Simulation summary

When CsCl-type SrO is calculated with PBE, the volume of the unit cell (Z = 1) is 30.78 Å³. We ran WC on TiGe2 (I4/mmm) and found that its volume of the unit cell (Z = 2) is 95.04 Å³. We ran r2SCAN+rVV10 on MgTeO3 (P6_3mc) and found that its volume of the unit cell (Z = 2) is 144.2 Å³ and its volume per atom is 14.42 Å³. We ran HSE06 on Zn3BeS4 (R3m) and found that its volume of the unit cell (hexagonal axes, 24 atoms) is 445.2 Å³. When W2GeSi3 (P4/mmm) is calculated with SCAN, the volume of the unit cell is 164.1 Å³ and the number of formula units Z is 2. We ran PBE on YNiAl2Si (I4/mmm) and found that its volume of the unit cell (Z = 4) is 333.2 Å³. We ran LAK on beta-PbO2 (P42/mnm) and found that its volume of the unit cell (6 atoms) is 87.56 Å³ and its volume per atom is 14.59 Å³. When GeZrN2 (P-6m2) is calculated with PW91, the volume of the unit cell is 52.43 Å³ and the number of atoms in the cell is 4. When CoBe3 (Fm-3m) is calculated with r²SCAN, the volume of the unit cell is 131.2 Å³ and the number of atoms in the cell is 16. We ran PET-OMat-S (machine-learned potential) on CsCl-type RuSi (Pm-3m) and found that its volume of the unit cell (2 atoms) is 25.31 Å³. When YGe (P21/m) is calculated with HSEsol, the volume of the unit cell (4 atoms) is 88.10 Å³. We ran r2SCAN+rVV10 on C16H16N2O4S (P2_1) and found that its volume of the unit cell (Z = 2) is 752.7 Å³. We ran r²SCAN on TiNiCu2 (P4/nmm) and found that its volume of the unit cell (8 atoms) is 99.36 Å³. When Ge2BiSb3S8 (R3m) is calculated with LDA, the volume of the unit cell (hexagonal axes) is 923.7 Å³ and the number of formula units Z is 3. When LiAgIn2Se4 (Fmm2) is calculated with PBEsol, the volume of the unit cell (32 atoms) is 844.3 Å³. When NaAuTe (Pnma) is calculated with r2SCAN+rVV10, the volume of the unit cell (12 atoms) is 328.9 Å³.